Compound & Symmetry & Theory & Lowest optical phonon at the zone centre (negative if imaginary) [cm⁻¹] \\
\hline
HgZnTe2 & P3m1 & Stillinger-Weber (force field) & 28.98 \\
tetragonal Al2 Nb1 Rh3 & P4/mmm & PBEsol & 114.5 \\